Computed values

Compound & Space group & Theory & Result \\
\hline
Ga4SnSb2Se & I-42m & r2SCAN+rVV10 & unit cell volume 439.5 Å³; number of atoms in the cell 16 \\
BaSr2O3 & Cmcm & DFT (LDA) & unit cell volume (24 atoms) 411.0 Å³ \\